Computed values

r²SCAN gives V2FePtN (No. 123) an average Bader charge of V of 1.32 e, an average Bader charge of Fe of 0.73 e, an average Bader charge of Pt of -1.64 e and an average Bader charge of N of -1.72 e. r²SCAN gives Nd2ThS5 (Pnma) an average Bader charge of Nd of 1.98 e, an average Bader charge of Th of 2.37 e and an average Bader charge of S of -1.27 e. r²SCAN gives HfTaMn2Ir2Al2 (No. 115) an average Bader charge of Hf of 1.51 e, an average Bader charge of Ta of 1.14 e, an average Bader charge of Mn of 0.05 e, an average Bader charge of Ir of -2.95 e and an average Bader charge of Al of 1.57 e. r²SCAN+U predicts that LiMo2O3(PO4)2 (No. 11) has an average Bader charge of Li of 0.92 e, an average Bader charge of Mo of 2.84 e, an average Bader charge of P of 3.90 e and an average Bader charge of O of -1.31 e. r²SCAN+rVV10 predicts that Cs2BaI4 (No. 12) has an average Bader charge of Cs of 0.82 e, an average Bader charge of Ba of 1.50 e and an average Bader charge of I of -0.79 e. r²SCAN predicts that ScAg4 (No. 139) has an average Bader charge of Sc of 1.58 e and an average Bader charge of Ag of -0.40 e. r²SCAN predicts that CuIn3P2S2 (No. 115) has an average Bader charge of Cu of 0.52 e, an average Bader charge of In of 1.09 e, an average Bader charge of P of -0.97 e and an average Bader charge of S of -0.92 e. r²SCAN+U predicts that AlTi2VO6 (No. 1) has an average Bader charge of Al of 2.59 e, an average Bader charge of Ti of 2.18 e, an average Bader charge of V of 1.62 e and an average Bader charge of O of -1.43 e.